DFT results

BaAuO2 (space group C2/m)
functional: DFT (r2SCAN)
Ba phonon band center: 93 cm^-1
Au phonon band center: 115 cm^-1
O phonon band center: 380 cm^-1

Pt4NbW3 (space group #139)
functional: HSE12
volume per atom: 15.2 A^3/atom

thallium magnesium fluoride fluoroperovskite
functional: DFT (r2SCAN)
ΔE_hull: 0.0 meV/atom
cohesive energy of the solid: 4.36 eV per atom
density ρ: 6.98 g cm⁻³
formation energy with SOC: -3.030 eV per atom

K3Sr2WO6 (space group #2)
functional: r2SCAN+U
electron effective mass m*: 1.30 m_0

Zn5In (space group #65)
functional: DFT (r2SCAN)
formation enthalpy: 0.09 eV per atom

Cs2Li2CdCl6 (space group #12)
functional: r2SCAN+rVV10
ΔE_hull: 61 meV/atom
cohesive energy of the solid: 3.26 eV per atom
density ρ: 3.23 g cm⁻³

BaCa4Cu2N4 (space group P4/ncc)
functional: DFT (r2SCAN)
formation enthalpy: -0.77 eV per atom

C10H7N5O2 (space group Cc)
functional: r2SCAN+rVV10 shifted to the HSE06 gap
real part of the refractive index at 589 nm with the electric field 24° off the a axis: 1.58
n (λ = 589 nm, E at 27° to c): 2.17
refractive index n along [010] at λ = 589 nm: 2.26

SnVSe2 (space group P-6m2)
functional: DFT (r2SCAN)
Bader partial charge averaged over Sn sites: 0.35 e
Bader partial charge averaged over V sites: 1.32 e
Bader partial charge averaged over Se sites: -0.84 e

ordered Ga0.375Al0.625P0.625As0.375 (space group #8), neutral vacant Ga site (Va_Ga) (site 3 of 3), 32 atoms per supercell, pure elements as reference
functional: r2SCAN+D3(BJ)
remark: doubtful: it includes the strain energy of another functional's geometry
E_form: 4.23 eV

AgPbBiSe3 (space group P21/m)
functional: r2SCAN+rVV10
ΔE_hull: 43 meV/atom
cohesive energy of the solid: 3.22 eV per atom
density ρ: 7.94 g cm⁻³
formation energy with SOC: -0.318 eV per atom

CaAl2SiN4 (space group #31)
functional: DFT (r2SCAN)
peak center of the strongest Raman line: 497 cm^-1
percentage contribution of the strongest mode to the total integrated Raman intensity: 12
absolute Raman scattering efficiency of the strongest line: 16 ×10⁻⁹ per cm per sr
Raman efficiency summed over all modes: 130 ×10⁻⁹ per cm per sr
average electronic dielectric constant: 4.43

Ba2PtAg (space group #11)
functional: DFT (r2SCAN)
average Bader volume per Ba atom: 30.0 Å^3
average Bader volume per Pt atom: 36.7 Å^3
average Bader volume per Ag atom: 33.0 Å^3

rhombohedral GeTe(11-20) grown on Sb2Te2Se(0001)
functional: r2SCAN+rVV10
W_sep: 0.308 J m-2
shortest film–substrate distance: 3.43 Å
dipole-induced potential shift at the interface: 0.0750 eV

Sn4As3/6H-SiC(000-1) stack
functional: r2SCAN with HSE06 band edges
remark: this method failed its lab check
barrier height Φ_Bn: 1.89 eV
barrier height Φ_Bp: 1.02 eV

LaCu2AlSn (space group P4/nmm)
functional: DFT (r2SCAN)
formation enthalpy: -0.49 eV per atom